According to r2SCAN, diopside-type CaMgGe2O6 has a density-of-states mass of conduction electrons of 0.41 m_0, a NC (300 K) of 6.5e+18 cm⁻³, an energy difference between the first and second conduction bands of 1.91 eV, an effective hole mass of 3.4 m_0, a hole DOS mass mdh of 4.2 m_0 and a valence-band effective DOS at room temperature of 2.1e+20 cm⁻³.

According to r2SCAN+U, ZnNi2WO6 (zinc nickel tungsten oxide) [#146] has a density-of-states mass of conduction electrons of 8.3 m_0, a NC (300 K) of 6e+20 cm⁻³, a separation between the lowest conduction band and the next one of the same spin of 0.11 eV, an effective hole mass of 3.8 m_0, a hole DOS mass mdh of 8.1 m_0 and a valence-band effective DOS at room temperature of 5.8e+20 cm⁻³.

At the r2SCAN level, CeCu2P2 (cerium copper phosphide) [#164] shows a density-of-states mass of conduction electrons of 5.4 m_0, a NC (300 K) of 3.2e+20 cm⁻³, an energy difference between the first and second conduction bands of 0.15 eV, an effective hole mass of 1.2 m_0, a hole DOS mass mdh of 3.3 m_0 and a valence-band effective DOS at room temperature of 1.5e+20 cm⁻³.

At the r2SCAN+rVV10 level, rock-salt potassium bromide [#225] shows a density-of-states mass of conduction electrons of 0.38 m_0, a NC (300 K) of 5.9e+18 cm⁻³, an energy difference between the first and second conduction bands of 2.94 eV, an effective hole mass of 3.0 m_0, a hole DOS mass mdh of 5.5 m_0 and a valence-band effective DOS at room temperature of 3.2e+20 cm⁻³.

According to r2SCAN, LiLaNp2O8 (lithium lanthanum neptunium oxide) [#65] has a density-of-states mass of conduction electrons of 20 m_0, a NC (300 K) of 2.2e+21 cm⁻³, a separation between the lowest conduction band and the next one of the same spin of 0.00 eV, an effective hole mass of 35 m_0, a hole DOS mass mdh of 16 m_0 and a valence-band effective DOS at room temperature of 1.5e+21 cm⁻³.

At the r2SCAN+rVV10 level, HfTi2S6 (hafnium titanium sulfide) [#162] shows a density-of-states mass of conduction electrons of 2.1 m_0, a NC (300 K) of 7.7e+19 cm⁻³, an energy difference between the first and second conduction bands of 0.22 eV, an effective hole mass of 0.56 m_0, a hole DOS mass mdh of 2.9 m_0 and a valence-band effective DOS at room temperature of 1.2e+20 cm⁻³.

According to r2SCAN+U+rVV10, CsTlMoBr6 [P-31c] has a density-of-states mass of conduction electrons of 2.9 m_0, a NC (300 K) of 1.2e+20 cm⁻³, a separation between the lowest conduction band and the next one of the same spin of 0.00 eV, an energy separation to the opposite-spin conduction band minimum of 2.74 eV, an effective hole mass of 12 m_0 and a hole DOS mass mdh of 11 m_0.

According to r2SCAN, Rb3PaU2O9 (rubidium protactinium uranium oxide) [#164] has a density-of-states mass of conduction electrons of 17 m_0, a NC (300 K) of 1.7e+21 cm⁻³, a separation between the lowest conduction band and the next one of the same spin of 0.00 eV, a hole DOS mass mdh of 37 m_0, a valence-band effective DOS at room temperature of 5.7e+21 cm⁻³ and a separation of the two highest valence bands in the VBM spin channel of 1.59 eV.

At the r2SCAN+U+rVV10 level, potassium pentachlorooxomolybdate(V) (K2MoOCl5) [#107] shows a density-of-states mass of conduction electrons of 4.9 m_0, a NC (300 K) of 2.7e+20 cm⁻³, a separation between the lowest conduction band and the next one of the same spin of 0.03 eV, an effective hole mass of 1.6 m_0, a hole DOS mass mdh of 4.7 m_0 and a valence-band effective DOS at room temperature of 2.6e+20 cm⁻³.

In experiments on SnSe (orthorhombic, Pnma), the hole mass is 0.15 m_e (density-of-states). At the r2SCAN+rVV10 level, stannous selenide (SnSe) [#11] shows a density-of-states mass of conduction electrons of 0.44 m_0, a NC (300 K) of 7.3e+18 cm⁻³, an energy difference between the first and second conduction bands of 2.07 eV, an effective hole mass of 0.15 m_0, a hole DOS mass mdh of 0.27 m_0 and a valence-band effective DOS at room temperature of 3.6e+18 cm⁻³.

At the r2SCAN+rVV10 level, Y3Ag3TiSe8 (yttrium silver titanium selenide) [#166] shows a density-of-states mass of conduction electrons of 4.3 m_0, a NC (300 K) of 2.3e+20 cm⁻³, an energy difference between the first and second conduction bands of 0.00 eV, an effective hole mass of 0.57 m_0, a hole DOS mass mdh of 2.7 m_0 and a valence-band effective DOS at room temperature of 1.1e+20 cm⁻³.

At the r2SCAN level, Sr2ZnRhO6 (strontium zinc rhodium oxide) [#87] shows a density-of-states mass of conduction electrons of 2.2 m_0, a NC (300 K) of 8.2e+19 cm⁻³, a separation between the lowest conduction band and the next one of the same spin of 0.24 eV, an effective hole mass of 2.5 m_0, a hole DOS mass mdh of 2.4 m_0 and a valence-band effective DOS at room temperature of 9.6e+19 cm⁻³.

At the r2SCAN+rVV10 level, C14H22O8P2S2 [#2] shows a density-of-states mass of conduction electrons of 12 m_0, a NC (300 K) of 1e+21 cm⁻³, an energy difference between the first and second conduction bands of 0.99 eV, an effective hole mass of 4.0 m_0, a hole DOS mass mdh of 5.6 m_0 and a valence-band effective DOS at room temperature of 3.4e+20 cm⁻³.

According to r2SCAN, wadeite (K2ZrSi3O9) has a density-of-states mass of conduction electrons of 0.54 m_0, a NC (300 K) of 9.9e+18 cm⁻³, an energy difference between the first and second conduction bands of 0.17 eV, an effective hole mass of 5.8 m_0, a hole DOS mass mdh of 11 m_0 and a valence-band effective DOS at room temperature of 8.6e+20 cm⁻³.

According to r2SCAN+U, Ra3MnTa2O9 (radium manganese tantalum oxide) [#164] has a density-of-states mass of conduction electrons of 1.2 m_0, a NC (300 K) of 3.5e+19 cm⁻³, a separation between the lowest conduction band and the next one of the same spin of 0.11 eV, an effective hole mass of 1.7 m_0, a hole DOS mass mdh of 6.2 m_0 and a valence-band effective DOS at room temperature of 3.9e+20 cm⁻³.

At the r2SCAN level, TlMgPuO6 (thallium magnesium plutonium oxide) [#102] shows a density-of-states mass of conduction electrons of 1.8 m_0, a NC (300 K) of 5.8e+19 cm⁻³, a separation between the lowest conduction band and the next one of the same spin of 0.09 eV, an effective hole mass of 3.7 m_0, a hole DOS mass mdh of 4.1 m_0 and a valence-band effective DOS at room temperature of 2.1e+20 cm⁻³.

At the r2SCAN+rVV10 level, CuGa2Se3Cl [#8] shows a density-of-states mass of conduction electrons of 0.22 m_0, a NC (300 K) of 2.5e+18 cm⁻³, an energy difference between the first and second conduction bands of 0.44 eV, an effective hole mass of 0.79 m_0, a hole DOS mass mdh of 2.2 m_0 and a valence-band effective DOS at room temperature of 8.2e+19 cm⁻³.

At the r2SCAN+rVV10 level, Rb2Ni3Te4 (rubidium nickel telluride) [#69] shows a density-of-states mass of conduction electrons of 1.2 m_0, a NC (300 K) of 3.2e+19 cm⁻³, an energy difference between the first and second conduction bands of 0.64 eV, an effective hole mass of 0.80 m_0, a hole DOS mass mdh of 1.8 m_0 and a valence-band effective DOS at room temperature of 6e+19 cm⁻³.

At the r2SCAN+rVV10 level, RbAgS3 (rubidium silver sulfide) [#15] shows a density-of-states mass of conduction electrons of 0.51 m_0, a NC (300 K) of 9.1e+18 cm⁻³, an energy difference between the first and second conduction bands of 0.73 eV, an effective hole mass of 2.0 m_0, a hole DOS mass mdh of 4.6 m_0 and a valence-band effective DOS at room temperature of 2.5e+20 cm⁻³.

According to r2SCAN, BaCdO2 (barium cadmium oxide) [#62] has a density-of-states mass of conduction electrons of 0.33 m_0, a NC (300 K) of 4.8e+18 cm⁻³, an energy difference between the first and second conduction bands of 1.35 eV, an effective hole mass of 1.7 m_0, a hole DOS mass mdh of 3.9 m_0 and a valence-band effective DOS at room temperature of 2e+20 cm⁻³.

According to r2SCAN, Be4H7F [#31] has a density-of-states mass of conduction electrons of 2.4 m_0, a NC (300 K) of 9.1e+19 cm⁻³, an energy difference between the first and second conduction bands of 0.00 eV, an effective hole mass of 2.6 m_0, a hole DOS mass mdh of 4.5 m_0 and a valence-band effective DOS at room temperature of 2.4e+20 cm⁻³.

According to r2SCAN+rVV10, K3Ac3US8 (potassium actinium uranium sulfide) [#166] has a density-of-states mass of conduction electrons of 11 m_0, a NC (300 K) of 8.6e+20 cm⁻³, a separation between the lowest conduction band and the next one of the same spin of 0.11 eV, an effective hole mass of 28 m_0, a hole DOS mass mdh of 11 m_0 and a valence-band effective DOS at room temperature of 8.7e+20 cm⁻³.

According to r2SCAN+rVV10, dipotassium tetrachlorozincate (K2ZnCl4) [#33] has a density-of-states mass of conduction electrons of 0.45 m_0, a NC (300 K) of 7.7e+18 cm⁻³, an energy difference between the first and second conduction bands of 0.76 eV, an effective hole mass of 1.5 m_0, a hole DOS mass mdh of 3.0 m_0 and a valence-band effective DOS at room temperature of 1.3e+20 cm⁻³.

According to r2SCAN+rVV10, LaAgSeS [#166] has a density-of-states mass of conduction electrons of 0.54 m_0, a NC (300 K) of 9.9e+18 cm⁻³, an energy difference between the first and second conduction bands of 0.44 eV, an effective hole mass of 1.6 m_0, a hole DOS mass mdh of 4.2 m_0 and a valence-band effective DOS at room temperature of 2.1e+20 cm⁻³.